DFT results

r2SCAN run on ordered Sr0.25Ca0.75CO3 [R32] finished: nearest-neighbour C–O distance = 1.28 Å, nearest-neighbour Ca–O distance = 2.31 Å, nearest-neighbour Sr–O distance = 2.56 Å
r2SCAN + spin-orbit coupling run on α-cesium lead chloride, positive charge carriers (holes) finished: (S²σ/τ)_max at T = 300 K = 1.6 ×10¹⁰ W/(m K² s), (S²σ/τ)_max at T = 600 K = 4.4 ×10¹⁰ W/(m K² s), (S²σ/τ)_max at T = 900 K = 9.3 ×10¹⁰ W/(m K² s)
HSE06 run on Heusler Ru2TiSn finished: lattice parameter a = 6.223 Å
HSE06 run on Gd2Po4O11 [C2/c] finished: calculated band gap Eg = 2.8 eV
r2SCAN run on CeY2PuSe4 [P2/m] finished: magnetic moment per atom = 0.9 μ_B/atom
r2SCAN+rVV10 run on Sr2LaZn2As4 [C2/m] finished: volume per atom = 25 Å³/atom
r2SCAN run on Li2LaNpO2Te2 [P4mm] finished: calculated minimum direct band gap = 1.35 eV, calculated Eg (with SOC) = 1.06 eV
r2SCAN+D3(BJ)-ATM run on Ba2Y2O5 [Ima2] (remark: doubtful) finished: directional harmonic mean hole mass ⟨1/mh*⟩⁻¹ = 0.919 m₀